Crystal	Symmetry	Functional	Optical absorption edge at 1 μm⁻¹ (direct transitions only) [eV]	Theoretical absorption onset relative to the band gap [eV]	Optical absorption edge at 10 μm⁻¹ (direct transitions only) [eV]	α_direct at λ = 589 nm [per μm]	Theoretical maximum power conversion efficiency of a 0.5 μm thick solar cell from direct absorption [%]
CdPtF6	R-3	r2SCAN shifted to the HSE06 gap	4.68	0.23	4.92	0.00	0.0
CsLiTiO3	Cmcm	r2SCAN shifted to the HSE06 gap	5.19	0.14	5.63	0.00	0.0
tetragonal BiCoO3	-	r2SCAN+U shifted to the HSE06 gap	3.28	0.41	3.42	0.00	2.1
KAlTiO4	P31c	r2SCAN shifted to the HSE06 gap	6.20	0.19	6.24	0.00	0.0